With DFT-r2SCAN, we obtain for Ba9La2Ti12O36 [Cm] a magnetic moment per formula unit of 0.00 μB.